Simulation summary

| compound | symmetry | case | functional | result |
|---|---|---|---|---|
| Mo4SnGeC2 | P-6m2 | - | DFT (PBEsol) | bulk resistivity at room temperature 39.0 μΩ cm |
| Sn2TiSe4Te2 | C2/m | at 6 GPa | r2SCAN+D3(BJ) | volume 23.7 A^3/atom |
| Li<sub>3</sub>NbS<sub>8</sub>Zn<sub>4</sub>(120) surface | P2 | - | r2SCAN meta-GGA | surface energy σ 0.46 J/m² |
| O<sub>19</sub>Y<sub>2</sub>Zr<sub>8</sub>(001) surface | P-4m2 | outermost layer O, subsurface Zr, O, O and Zr, from the bulk band edges | HSE06 hybrid DFT | surface electron affinity χ 4.69 eV |
| Ag4CuCl5 | R3m | +2.4% biaxial strain in the (0001) plane | HSE06 hybrid DFT | lattice strain Δd/d<sub>0</sub> of the (0001) planes -2.657 % |
| InNa<sub>3</sub>O<sub>3</sub> | P2<sub>1</sub>/c | - | HSE06 hybrid DFT | computed minimum direct energy gap 3.13 eV |
| Fe<sub>2</sub>ILiO<sub>6</sub> | R3 | - | CAM-B3LYP | computed electronic band gap 6.19 eV |
| Co<sub>2</sub>MgMn<sub>4</sub>O<sub>12</sub> | C2 | - | HSE06 hybrid DFT | largest magnitude of the magnetisation integrated over one Mn-centred atomic sphere 2.63 μB |
| SrTiO<sub>3</sub>(100) on top of SrP(10-10) | - | - | r2SCAN+rVV10 | work per unit area to separate the interface into two free surfaces 1.52 J/m²; minimum distance across the interface d<sub>min</sub> 2.40 Å; dipole-induced potential shift at the interface 0.74 eV |
| CaSn<sub>3</sub>Te<sub>4</sub> | Cmmm | - | r2SCAN+rVV10 | energy spacing of the two uppermost valence bands 1.65 eV |
| Ca3Ni7B2 | R-3m | - | r2SCAN meta-GGA | phonon free energy F<sub>ph</sub>(50 K) 46 meV per atom; phonon free energy F<sub>ph</sub>(100 K) 44 meV per atom; phonon free energy F<sub>ph</sub>(200 K) 31 meV per atom; phonon free energy F<sub>ph</sub>(298 K) 8 meV per atom; phonon free energy F<sub>ph</sub>(600 K) -101 meV per atom; phonon free energy F<sub>ph</sub>(1000 K) -303 meV per atom |
| Cu<sub>2</sub>Mg<sub>7</sub>O<sub>9</sub>(12-2) surface | P-1 | outermost layer Cu<sub>2</sub>Mg<sub>7</sub>O<sub>9</sub>, subsurface Cu<sub>2</sub>Mg<sub>7</sub>O<sub>9</sub> | r2SCAN meta-GGA | depth of empty surface states below the conduction band minimum 0.64 eV; direction-averaged surface stress (tensile positive) 5.1 N/m |
| GaMg<sub>7</sub> | P-6m2 | - | r2SCAN meta-GGA | unscreened intraband plasma energy 5.93 eV; lowest principal unscreened plasma frequency 5.85 eV; energy of the lowest plasmon mode 11.50 eV; plasmonic FOM (−Re ε/Im ε) at 633 nm 2.3; total solar absorptance of an opaque surface 13 %; light transmittance τ<sub>v</sub> of a 10 nm layer 19 % |
| Zn2InO2(PO4) | C2/c | holes | HSE06 with spin–orbit coupling | S (300 K, doping 1e+18 cm⁻³) 698 μV/K; S (300 K, doping 1e+19 cm⁻³) 500 μV/K; S (300 K, doping 1e+20 cm⁻³) 306 μV/K; S (300 K, doping 1e+21 cm⁻³) 140 μV/K |
| Cd<sub>3</sub>MgO<sub>4</sub> | Cmmm | - | r2SCAN meta-GGA | energy spacing of the two uppermost valence bands 0.01 eV |
| Ba<sub>2</sub>S<sub>3</sub>Se<sub>5</sub>Sr<sub>2</sub>Ti<sub>2</sub> | P1 | - | DFT (PBEsol) | ε<sub>s</sub> 15.2 |